First-principles data

[DFT-r2SCAN] PrRu2Ge2 (I4/mmm), (001) surface: surface energy γ = 1.24 J/m²